crystal & symmetry & system & theory & remark & result \\
\hline
ordered Ba0.75Sr0.25C2 & C2 & +1.8% shear deformation between [100] and [010] & DFT (PBEsol) & - & lowest zone-center optical phonon frequency (negative if imaginary) 47.45 1/cm \\
Hf3CP2 & P-3m1 & - & r2SCAN meta-GGA & - & bulk resistivity times mean free path along the axis where the product is largest 15.7 ×10⁻¹⁶ Ω m² \\
Sc2HfVO & P4/mmm & on the lattice of Sc2HfNbO & LAK & - & DOS near E_F (about ±0.2 eV) 0.641 states/eV per atom; spin polarisation near the Fermi level -18.14 %; maximum spin magnetic moment on a single atom 1.923 Bohr magnetons \\
Li4LaCu3F12 & Im-3 & - & r2SCAN+U & - & electron occupation of the 2p subshell per fluorine atom 5.7; fluorine 2p band centre (filled states only, Fermi level at zero) -5.77 eV \\
YSc2HfRh4 & R-3m & - & r2SCAN meta-GGA & - & N(E_F) 0.61 per eV per atom \\
Ac2IrHg & R-3m & - & r2SCAN meta-GGA & - & ε′(633 nm) -5.8; imaginary relative permittivity (2nk) at 633 nm 17 \\
BiI3 & P-31m & - & r2SCAN+rVV10 & - & rms thermal displacement of I atoms parallel to c at 298 K 0.181 Å \\
ZrIrGa5 & P4/mmm & - & r2SCAN meta-GGA & - & minimum iridium–gallium bond distance d_min 2.52 Å; Ga–Ga nearest-neighbor distance 2.75 Å; minimum zirconium–gallium bond distance d_min 2.89 Å \\
indium(II) sulfide & Pnnm & - & r2SCAN meta-GGA & - & Fröhlich polaron binding energy E_p (hole) 29 meV; electron polaron binding energy (Fröhlich model) 24 meV \\
FrCoTaO2F4 & C2 & - & r2SCAN+U & - & magnetic moment per atom 0.00 μ_B/atom \\
MgIBr & C2/m & - & r2SCAN+rVV10 & - & single-crystal elastic constant C44 17.0 GPa; single-crystal elastic constant C55 9.4 GPa; single-crystal elastic constant C66 9.7 GPa; single-crystal elastic constant C15 1.0 GPa; single-crystal elastic constant C25 -3.9 GPa; single-crystal elastic constant C35 -12.7 GPa \\
Sc2PdPt9 & P4/mmm & - & r2SCAN meta-GGA & - & CIE 1976 lightness 82; redness (a*) -4; b* (CIELAB color) 1; chroma C* 5 \\
GaAs/AlAs1−xSbx (x = 0.25) interface grown on GaAs(110) & - & - & HSE06+SOC & - & E_c(second layer) - E_c(first layer) -0.095 eV; E_v(first layer) - E_v(second layer) 0.054 eV; theoretical bandgap of the first layer 1.304 eV; theoretical bandgap of the second layer 1.263 eV \\
YScO2Te & P21/m & - & r2SCAN meta-GGA & - & principal EFG component V_zz at the Te site -4.95 ×10²¹ V/m²; quadrupole asymmetry parameter for tellurium 0.47 \\
LiTl3O4 & I-42m & - & r2SCAN meta-GGA & - & mean atoms-in-molecules (AIM) basin volume for Li 3.3 Å³; mean atoms-in-molecules (AIM) basin volume for Tl 22.0 Å³; mean atoms-in-molecules (AIM) basin volume for O 15.7 Å³ \\
Ba5Ca(10-10) surface & P-62m & t_film = 6.4 Å & HSE06 hybrid DFT & doubtful: it includes the strain energy of another functional's geometry & surface energy γ 0.31 J/m2 \\
CePdSi & P6_3/mmc & - & HSE06 hybrid DFT & - & theoretical E_g 0.00 eV \\
FeRuTe4 & P2/m & - & r2SCAN+SOC & The undoped crystal's own electrons and holes change the coefficient by 10 μV/K or more up to 10¹⁹ per cm³ at 600 K and up to 10²⁰ at 900 K, and the second set's often at heavier doping and lower temperature too. Those values hang on the gap, and on giving electrons and holes the same relaxation time. r2SCAN usually makes a gap too narrow & intrinsic electrical conductivity divided by the relaxation time at 300 K 0.0011 ×10¹⁸ per Ω m s; intrinsic electrical conductivity divided by the relaxation time at 600 K 0.14 ×10¹⁸ per Ω m s; intrinsic electrical conductivity divided by the relaxation time at 900 K 0.94 ×10¹⁸ per Ω m s \\
Cs2TlInTe2 & Pm & superlattice, 1/1 stacking & r2SCAN meta-GGA & doubtful & hole effective mass m_h* harmonically averaged over directions 0.918 m₀ \\
K2PbCrCl6 & P-1 & - & r2SCAN+U+rVV10 & - & electron effective mass m_e* along the b direction 2.3 m₀; effective mass m_n* for electrons 2° away from the a axis 15 m₀ \\
YTe2 & P4/nmm & - & r2SCAN+SOC & The undoped crystal's own electrons and holes change the coefficient by 10 μV/K or more up to 10²⁰ per cm³ at 300 K, up to 10²¹ at 600 K and up to 10²¹ at 900 K, and the second set's often at heavier doping and lower temperature too. Those values hang on the overlap, and on giving electrons and holes the same relaxation time. r2SCAN can close a real gap & Seebeck coefficient α at 300 K without doping 1 μV K⁻¹; Seebeck coefficient α at 900 K without doping 2 μV K⁻¹ \\
α-GeTe & R3m & - & r2SCAN meta-GGA & - & lowest zone-center optical phonon frequency (negative if imaginary) 106.3 1/cm \\
Sc3Te2Se & P-3m1 & - & PET-OMat-S (machine-learned potential) & - & enthalpy of formation -1.26 eV per atom \\
Y2RhAgC & P4/mmm & - & r2SCAN meta-GGA & - & CIE 1976 lightness 72; redness (a*) 1; b* (CIELAB color) -7; chroma C* 7 \\
Ba4RhI3 & P2/c & - & r2SCAN+rVV10 & - & minimum barium–rhodium bond distance d_min 2.89 Å; minimum barium–iodine bond distance d_min 3.47 Å \\
La3Pd4Ge4 & Immm & - & r2SCAN meta-GGA & - & per cent change in a-axis length for a unit-cell volume change of 1 per cent 0.59; relative change in lattice constant b (%) for a volume expansion of 1% 0.26; relative change in cell parameter c (%) for a relative volume change of 1% 0.14 \\
C12H8O4N2 & P-1 & - & r2SCAN+rVV10 & - & hole effective mass at 3° from [1−10] 2.2 m₀; hole effective mass at 34° from [11−1] 21 m₀; hole effective mass at 14° from [111] 30 m₀ \\
Sr3PtBi2 & Pnma & - & r2SCAN+rVV10 & - & shear modulus 23 GPa; E 57 GPa \\
YbReO3 & Pnma & - & r2SCAN meta-GGA & - & modulus of the Re atomic spin moment with SO coupling 1.05 Bohr magnetons \\
SnI2 & C2/m & - & r2SCAN+rVV10 & - & mean atoms-in-molecules (AIM) basin volume for Sn 25.8 Å³; mean atoms-in-molecules (AIM) basin volume for I 44.7 Å³ \\
Bi2SeCl2 & C2/m & - & r2SCAN+rVV10 & - & mean atoms-in-molecules (AIM) charge on Bi 1.02 e; mean atoms-in-molecules (AIM) charge on Se -0.74 e; mean atoms-in-molecules (AIM) charge on Cl -0.65 e \\
Nb8PdGe2Sb4 & I-42m & Sb-121 Mossbauer data & r2SCAN meta-GGA & - & Sb isomer shift relative to InSb 2.43 mm/s; Sb quadrupole coupling constant -2.53 mm/s; principal EFG component V_zz at the Sb site 5.76 ×10²¹ V/m²; quadrupole asymmetry parameter for antimony 0.36 \\